First-principles data

Within r2SCAN, RbInS2 (R-3m, rhombohedral) is found to have a theoretical VBM–CBM gap of 2.4 eV.

AgScSe2(10-10) deposited on cubic carbon(111) was studied in r2SCAN+rVV10, where its shortest nearest-neighbour distance across the interface equals 1.97 Å.